First-principles data

Calculations on orthorhombic KU<sub>2</sub>Te<sub>6</sub> in Immm with MS-B86bl (remark: another spin order may be lower) yield a total spin moment of 4.01 μB per formula unit.

Calculations on tetragonal Nb<sub>2</sub>VO<sub>3</sub> in P4/mmm with r2SCAN yield a total spin moment of 0.00 μB per formula unit.

With r²SCAN+rVV10, we obtain for rhombohedral Fe<sub>7</sub>Ge<sub>3</sub> in R-3m a net moment of 16.62 μB/formula unit.

With SOGGA, we obtain for SmBi2O4Cl in P4/mmm (remark: other calculations of this phase find no net moment) a net magnetic moment of 4.99 μB per formula unit.

Calculations on tetragonal Mg<sub>4</sub>ZnO<sub>5</sub> in I4/m with HSE06 yield a total spin moment of 0.00 μB per formula unit.

With r2SCAN, we obtain for monoclinic BiMgO<sub>2</sub>Br in P2<sub>1</sub>/m a total magnetization of 0.00 μB per formula unit.

Calculations on orthorhombic Pt<sub>3</sub>Au<sub>2</sub>Ga<sub>6</sub>Al<sub>4</sub> in Immm with r2SCAN yield a magnetic moment of 0.00 μB/formula unit.

With r2SCAN, we obtain for Ag2CoCr2S6 in C2/m a net moment per formula unit of 5.00 μB.

Calculations on monoclinic CsSrMnCrN<sub>4</sub> in P2<sub>1</sub>/m with r2SCAN yield a net moment per formula unit of 0.00 μB.

Calculations on tetragonal Fe<sub>4</sub>RhCo<sub>3</sub> in P4/mmm with revPBE yield a total spin moment of 17.51 μB/formula unit.

Calculations on rhombohedral BiPaO<sub>4</sub> in R-3m with HSE06 yield a magnetic moment of 0.00 μB/formula unit.

Calculations on RbAsS3 in Immm with r²SCAN+rVV10 yield a magnetic moment of 0.00 μB/formula unit.